First-principles data

formula & symmetry & theory & strain at the best match to 4H-SiC(0001) that keeps its symmetry [%] & smallest cell that fits 4H-SiC(0001) within 2% [Å²] & strain at the best simple match to 4H-SiC(0001) that keeps its symmetry [%] & strain at the best simple match to 4H-SiC(0001) [%] \\
\hline
rhombohedral Ta2Ba3O8 & No. 166 & r²SCAN & 1.3 & 33 & 1.3 & 1.3 \\